{"formula": "Nb4 Ta3 Ti1", "sg": "P4/mmm, #123", "xc": "DFT-r2SCAN", "remark": "metallic, and in good metals electrons carry most of the heat", "PBEsol Wiedemann-Franz electronic thermal conductivity κ_el at 300 K [W/m·K]": 25, "Pugh's ratio B/G": 4.37, "longitudinal wave velocity [km s⁻¹]": 4.45, "shear-wave speed c_s [km s⁻¹]": 1.86, "average acoustic velocity [km s⁻¹]": 2.11, "Debye temperature θ_D [K]": 240, "theoretical minimum κ_L [W/m·K]": 0.66}
{"formula": "L12 Ni3Ge", "sg": "Pm-3m", "case": "at 300 K", "xc": "DFT-r2SCAN", "remark": "metallic, and in good metals electrons carry most of the heat; the lattice part leaves out scattering by electrons, so may be too high", "carrier thermal conductivity at 300 K according to the Wiedemann–Franz law [W/m·K]": 19, "lattice thermal conductivity (k_L) [W/m·K]": 12, "lattice thermal conductivity κ_pure of isotopically pure material [W/m·K]": 13, "lattice contribution to the thermal conductivity with 100 nm grains [W/m·K]": 9.7, "lattice contribution to the thermal diffusivity [mm²/s]": 3.5, "constant-volume heat capacity [MJ/(m³ K)]": 3.48, "heat-capacity-weighted phonon–phonon linewidth in per cent of frequency": 1.5}